alpha-Np / BEEF-vdW / volume of the conventional unit cell (8 atoms) 148.8 Å³
YInSiGeO7 (P1) / MACE-MPA-0 (machine-learned potential) / volume of the conventional unit cell 147.5 Å³ / number of atoms in the cell 11